First-principles data

compound, symmetry, method, magnetization M [μB per atom]
InCrO3, R-3, r²SCAN+rVV10, 0.60
ZnAlF₅·2H₂O, No. 74, r²SCAN+D4, 0.00